DFT results

Crystal, Symmetry, Functional, Result
SrRe2O8, I4/m, DFT (PBE), unit cell volume (Z = 2) 497.6 Å³; volume per atom 22.62 Å³
triclinic Ag2 Cd2 In2 Se5 Te1, P1, PET-OMat-S (machine-learned potential), unit cell volume (12 atoms) 363.8 Å³; volume per atom 30.32 Å³
hexagonal C1 Lu2 N2 O2, P6_3/mmc, DFT (PBEsol), unit cell volume (Z = 2) 181.9 Å³
cubic Cu1 Pt1 Sc1 Sn1, F-43m, DFT (PBEsol), unit cell volume 266.6 Å³; number of atoms in the cell 16
Ca2TbMgMn3As3O3, P4/nmm, DFT (r2SCAN), unit cell volume (Z = 2) 431.1 Å³
monoclinic Hf13 Mg5 N16, P2/m, DFT (r2SCAN), unit cell volume (34 atoms) 410.7 Å³
monoclinic Cd1 Hg4 Mg1 Se2 Te4, C2, r²SCAN+rVV10, unit cell volume (Z = 2) 708.9 Å³
rock-salt ZnO, Fm-3m, DFT (PBEsol), unit cell volume 77.71 Å³; number of formula units Z 4
tetragonal Al1 As4 N1 Sb4, I-4, hybrid DFT (HSE06), unit cell volume (Z = 2) 489.1 Å³
rhombohedral O2 Rb1 Sc1, R-3m, DFT (LDA), "unit cell volume (hexagonal axes, 12 atoms) 166.1 Å³; volume per atom 13.84 Å³"
wurtzite SiGe, P6_3mc, PET-OMAD-S (machine-learned potential), unit cell volume 84.76 Å³; number of atoms in the cell 4
monoclinic Ge1 Ni8 Si3, Pm, DFT (PBEsol), unit cell volume 129.9 Å³; number of formula units Z 1
chalcopyrite CuInS2, I-42d, PET-OMAD-S+D3(BJ) (machine-learned potential), unit cell volume 322.2 Å³; number of atoms in the cell 16
monoclinic Cl1 Nb1 O2, P2_1/m, optB86b-vdW, unit cell volume 128.2 Å³; number of atoms in the cell 8
trigonal Co2 Ni1 Si6, P-3m1, DFT (PBE), unit cell volume (9 atoms) 116.4 Å³; volume per atom 12.93 Å³
hexagonal Co1 F1 O3 P1, P6_3mc, r²SCAN+U+rVV10, unit cell volume 134.9 Å³; number of atoms in the cell 12; volume per atom 11.24 Å³
YFe2SiC, Cmcm, DFT (PBEsol), unit cell volume 254.4 Å³; number of atoms in the cell 20
monoclinic Ag1 Cd1 I3, C2/m, PBEsol+D3(BJ), unit cell volume (20 atoms) 633.9 Å³
Sc4InBP6, P3m1, DFT (r2SCAN), unit cell volume 270.2 Å³; number of formula units Z 1; volume per atom 22.52 Å³
Rb3Pr2BiS6, C2/m, r²SCAN+rVV10, unit cell volume 699.6 Å³; number of atoms in the cell 24
tetragonal Li1 Mg5 Ni2 O8, P4/mmm, DFT (r2SCAN), unit cell volume 142.7 Å³; number of atoms in the cell 16
rhombohedral C4 Pb1 Si3, R3m, DFT (PBEsol), unit cell volume (hexagonal axes) 295.6 Å³; number of formula units Z 3; volume per atom 12.32 Å³
orthorhombic Ca1 Pb1 Sr1, Pnma, HSE06+D3, unit cell volume (Z = 4) 402.1 Å³
γ′-NbCo3, -, DFT (PBE), unit cell volume (Z = 1) 47.95 Å³
orthorhombic Bi1 Cs1 Mo1 Se5, Pmna, DFT (r2SCAN), unit cell volume 1407 Å³; number of atoms in the cell 32; volume per atom 43.98 Å³
CaAuGa3, I4mm, DFT (r2SCAN), unit cell volume (10 atoms) 197.7 Å³
Ca2HfSe4, I4/mmm, hybrid DFT (HSE06), unit cell volume 389.8 Å³; number of atoms in the cell 14
rhombohedral S3 Sn2 Te1, R-3m, SevenNet-l3i5 (machine-learned potential), unit cell volume (hexagonal axes) 976.9 Å³; number of atoms in the cell 36
monoclinic O8 Sn1 Ti3, P2, r²SCAN+rVV10, unit cell volume 126.8 Å³; number of atoms in the cell 12
Ag3NbSe4, P-43m, r²SCAN+rVV10, unit cell volume (8 atoms) 230.0 Å³
rhombohedral C7 Nb1 Si6, R3m, r²SCAN+rVV10, "unit cell volume (hexagonal axes, Z = 3) 455.8 Å³"
triclinic Pt1 S4 Se2 Te2 Ti3, P1, rVV10, unit cell volume 271.2 Å³; number of formula units Z 1